Calculated properties

Within DFT-r2SCAN, hexagonal iron aluminum boride Fe$_6$Al$_2$B (space group P$\bar{6}$2m) is found to have a total magnetic moment per atom of 1.61 μB per atom. monoclinic strontium chromium molybdenum oxide Sr$_2$CrMoO$_6$ (space group C2/m) was studied in r2SCAN+U, where its total magnetic moment per atom equals 0.00 μB per atom. Within PBEsol+SOC, rhombohedral yttrium chromium oxide YCrO$_3$ (space group R$\bar{3}$c) (remark: not the ground state) is found to have a total magnetic moment per atom of 0.60 μB per atom. triclinic SnCsSe$_2$S (space group P$\bar{1}$) was studied in r2SCAN+rVV10, where its total magnetic moment per atom equals 0.00 μB per atom. Within DFT-r2SCAN, 8H perovskite Ru$_3$Ba$_4$NaO$_{12}$ is found to have a total magnetic moment per atom of 0.00 μB per atom. Experimentally, NbCo3 (C15, Fd-3m) has a saturation moment per atom of 0.128 μB. rhombohedral Nb-Co compound NbCo$_3$ (space group R$\bar{3}$m) was studied in DFT-r2SCAN, where its total magnetic moment per atom equals 0.46 μB per atom. Within DFT-r2SCAN, rhombohedral Sc$_2$NbWC$_3$H (space group R3m) is found to have a total magnetic moment per atom of 0.00 μB per atom. Within r2SCAN+rVV10, orthorhombic In$_3$SbTe$_2$ (space group Immm) is found to have a total magnetic moment per atom of 0.00 μB per atom. monoclinic tin molybdenum fluoride SnMoF$_5$ (space group C2/c) was studied in r2SCAN+U, where its total magnetic moment per atom equals 0.00 μB per atom. Within DFT-r2SCAN, rhombohedral protactinium hafnium oxide Pa$_2$HfO$_7$ (space group R$\bar{3}$m) is found to have a total magnetic moment per atom of 0.00 μB per atom. triclinic As$_{16}$O$_{41}$ (space group P1) was studied in DFT-r2SCAN, where its total magnetic moment per atom equals 0.00 μB per atom. Within r2SCAN+U, tetragonal Ce$_2$LaO$_4$I (space group P4/mmm) is found to have a total magnetic moment per atom of 0.25 μB per atom.